monoclinic Sc₆AgZn₃ [P2₁/m] by r2SCAN => Sc 3d orbital occupancy per atom 2.0, centroid of the occupied Sc 3d PDOS (E_F = 0) -1.29 eV, Ag 4d orbital occupancy per atom 9.7, centroid of the occupied Ag 4d PDOS (E_F = 0) -5.40 eV, Zn 3d orbital occupancy per atom 9.9, centroid of the occupied Zn 3d PDOS (E_F = 0) -7.15 eV
orthorhombic SrLaNiO₄ [Cmcm] by r2SCAN => unit-cell edge length a 5.410 Å, unit-cell parameter b 12.26 Å, lattice parameter c 5.424 Å, crystal density 6.445 g/cm3, average nearest-neighbor distance 2.086 Å, mean bond length at the Sr site for 9-fold coordination 2.635 Å